First-principles data

C3Mo3Ti2W (#156) by PET-OMAD-S (machine-learned potential) → C44 44.35 GPa, Poisson's ratio (Hill) 0.343, longitudinal sound velocity v_l (polycrystalline) 6.119 km s⁻¹, v_t (polycrystal) 2.993 km s⁻¹, θ_D from elastic constants 434.0 K